First-principles data

- B2 TiRu: DFT (LDA) volume of the unit cell (2 atoms) 27.73 Å³
- HfRuGe (P6̄m2): MS-B86bl conventional cell volume (3 atoms) 49.23 Å³